Calculated properties

DFT-r2SCAN run on magnesium palladium copper antimonide (Mg₂Pd₄CuSb) [R3̄m] finished: spectral extent of optical hyperbolicity = 0.00 eV, average interband contribution to Im(ε) in the 800–2500 nm range = 36
DFT-r2SCAN run on Sr3Mg7Pt4 [C2/m] finished: spectral extent of optical hyperbolicity = 0.00 eV, average interband contribution to Im(ε) in the 800–2500 nm range = 40
DFT-r2SCAN run on ordered SrMg₀.₅Zn₃.₅ [P4̄m2] finished: spectral extent of optical hyperbolicity = 0.00 eV, average interband contribution to Im(ε) in the 800–2500 nm range = 31
r²SCAN+rVV10 run on CaRhBi2 [P4/nmm] finished: spectral extent of optical hyperbolicity = 0.50 eV, average interband contribution to Im(ε) in the 800–2500 nm range = 28